First-principles data

crystal; symmetry; case; theory; remark; result
LiBaTmTe3; Cmcm; -; r2SCAN+rVV10 shifted to the HSE06 gap; 4f levels left out; "calculated onset above band gap 0.66 eV; onset of direct absorption at 10 per μm 3.14 eV; direct absorption at 589 nm 0.066 per μm; efficiency of an ideal solar cell 0.5 μm thick by direct absorption 12.4 %"
DyLuCu2O2Se2; P4mm; -; DFT-r2SCAN; 4f levels left out; "energy above hull 25 meV/atom; density 8.48 g/cm³"
AgCuAl2S4; I-42m; S vacancy; r2SCAN with HSE06 band edges; -; "zero phonon line (hole capture at charge -1) 1.74 eV; relaxation energy (hole capture at charge -1) 0.32 eV; mean phonon energy (hole capture at charge -1) 32 meV; classical barrier to nonradiative capture (hole capture at charge -1) 1.55 eV; emission peak if radiative (hole capture at charge -1) 1.42 eV; emission width at 300 K (hole capture at charge -1) 0.32 eV"
In4Sb3Se; I4/mmm; -; r2SCAN+rVV10; -; "density 6.98 g/cm³; energy above competing phases 99 meV/atom; cohesive energy 2.92 eV/atom; states at Fermi level 0.37 per eV per atom"
Ga3O3(PO4); R3m; nitrogen-for-oxygen substitution, 3a position with (x, y, z) = (0, 0, 0.82); r2SCAN with HSE06 band edges; -; emission width at 300 K (electron capture at charge 0) 0.76 eV
RhAl3; Cmcm; -; DFT-r2SCAN; -; volume 14 Å³ per atom
FrPdH; Cmcm; -; r2SCAN+rVV10; -; hole mass (along c) 0.60 m_e
Mg2Ni7Al12; P-6; -; DFT-r2SCAN; -; resistivity times mean free path along worst axis 28.8 ×10⁻¹⁶ Ω m²
amorphous Si0.47C0.53:H (34 at.% H, 2.326 g/cm3); -; -; r2SCAN+rVV10; "a learned potential made the glass; this method failed its lab check; its conductivities tend to be low"; "Allen-Feldman thermal conductivity (100 K) 0.381 W/(m K); Allen-Feldman thermal conductivity (150 K) 0.592 W/(m K); Allen-Feldman thermal conductivity (200 K) 0.748 W/(m K); Allen-Feldman thermal conductivity (250 K) 0.864 W/(m K); Allen-Feldman thermal conductivity (400 K) 1.07 W/(m K); Allen-Feldman thermal conductivity (500 K) 1.14 W/(m K)"
PNBrCl; Cm; 1/1 superlattice; r2SCAN+D3(BJ); -; volume 25 Å³ per atom
ThSi2-type BaGe2; I41/amd; -; DFT-r2SCAN; -; bulk modulus 44 GPa
Sr2Ag3In4Al; P-4m2; -; DFT-r2SCAN; -; "wavelength (dip in reflectance) 470 nm; reflectance (dip in reflectance) 47 %"
InGa3Al4N8; P1; neutral native indium interstitial, relative to the pure elements, supercell of 32 atoms; PET-OMat-S (machine-learned potential); -; formation energy 8.6 eV
C11H10O3; P21; fluorine-for-oxygen substitution, 2a position with (x, y, z) = (0.13, 0.5, 0.02); r2SCAN+rVV10 with HSE06 band edges; -; "transition level above valence band (+1/0) 0.50 eV; transition level below conduction band (+1/0) 2.15 eV"
Cd4TeSe3; Pmm2; F on Te's site, in the growth that favours it most; r2SCAN+rVV10 with HSE06 band edges; further charges may be stable; formation energy with Fermi level in mid gap 0.90 eV
Mn2I3Cl; C2/m; -; r2SCAN+U+rVV10; -; "electron mass within layers 1.1 m_e; electron density of states mass 4.5 m_e; effective density of conduction states at 300 K 2.4e+20 per cm³; distance to the next conduction band of its spin 0.23 eV; hole mass 0.99 m_e; hole mass within layers 0.66 m_e"
Mg2HgZnSe4; I-42m; zinc on the magnesium site, growth conditions giving the lowest defect formation energy; r2SCAN+rVV10 with HSE06 band edges; -; "formation energy with Fermi level at valence band top (charge +2) 0.32 eV; formation energy with Fermi level at valence band top (charge 0) 0.00 eV"
B2 VTc(111) deposited on GaSe(0001) [P63/mmc]; -; -; r2SCAN+rVV10; this method failed a lab check: work of separation; work of separation 1.19 J/m²
C20H12FeN8Pd; P-1; -; r2SCAN+SOC; -; undoped Seebeck coefficient (900 K) 746 μV/K
AmCm3(PO4)4; Cm; -; DFT-r2SCAN; -; "distance to the next valence band of its spin 0.03 eV; distance to the valence top of the other spin 0.01 eV"
KCrGeSe3; P21/m; -; r2SCAN+SOC; -; "magnetic anisotropy constant 0.025 MJ/m³; magnetic anisotropy energy 0.023 meV per magnetic atom; spin magnetisation 0.23 T"
hexagonal MoSe2(0001) with a monoclinic Y2GeO5(20-1) overlayer; -; -; r2SCAN+rVV10 with HSE06 band edges; -; "valence offset (film less substrate) -1.88 eV; conduction offset (film less substrate) 2.58 eV"
HfBe2; P6/mmm; -; DFT-r2SCAN; -; "field gradient Vzz (Hf) -25.6 ×10²¹ V/m²; field gradient's asymmetry (Hf) 0.00; quadrupole coupling size (Hf) 2082 MHz; highest NQR line (Hf) 446 MHz; field gradient Vzz (Be) 0.43 ×10²¹ V/m²; field gradient's asymmetry (Be) 0.00"
I4/mmm Na2HgO2(001) on C2/m Zn2V2O7(110); -; -; r2SCAN+rVV10; -; "work of separation 0.64 J/m²; shortest distance across 1.93 Å; interface dipole -1.70 eV"
alpha-CaAlF5; C2/c; lanthanum-for-calcium substitution; r2SCAN with HSE06 band edges; further charges may be stable; "zero phonon line (hole capture at charge -1) 8.29 eV; relaxation energy (hole capture at charge -1) 1.95 eV; emission peak if radiative (hole capture at charge -1) 6.34 eV; emission width at 300 K (hole capture at charge -1) 0.85 eV"
Fm-3m Ir(100) on Fm-3m NiO(100); -; -; r2SCAN+rVV10 with HSE06 band edges; this method failed a lab check: a barrier's change between two metals on one substrate; "electron barrier 2.81 eV; hole barrier 1.82 eV"
V6WRh; Cmmm; -; DFT-r2SCAN; -; resistivity times mean free path along worst axis 9.27 ×10⁻¹⁶ Ω m²
Pd3Tl2Se2; R-3m; -; DFT-r2SCAN; -; "elastic constant (C11) 87.9 GPa; elastic constant (C12) 55.9 GPa; elastic constant (C13) 35.8 GPa; elastic constant (C33) 67.2 GPa; elastic constant (C44) 19.9 GPa; elastic constant (C14) -3.4 GPa"
YNi2As2; P4/nmm; -; DFT-r2SCAN; -; "electrons per atom (filled shells, Y 4d) 2.2; electrons per atom (filled shells, Ni 3d) 8.9; band centre from the Fermi level (filled shells, Ni 3d) -2.31 eV; electrons per atom (filled shells, As 4s) 1.6; band centre from the Fermi level (filled shells, As 4s) -12.12 eV; electrons per atom (filled shells, As 4p) 3.8"
Ba2GeO4; Pna21; -; DFT-r2SCAN; -; "elastic constant (C11) 147 GPa; elastic constant (C12) 43.7 GPa; elastic constant (C13) 45.3 GPa; elastic constant (C22) 83.0 GPa; elastic constant (C23) 44.8 GPa; elastic constant (C33) 116 GPa"
Ca3Zn2Sn3; Cmcm; (130) surface; DFT-r2SCAN; -; surface energy 0.6 J/m²
Sc2Co3Pt; R-3m; -; DFT-r2SCAN; -; "log moment slope with log volume 1.04; hydrostatic bulk modulus 149 GPa"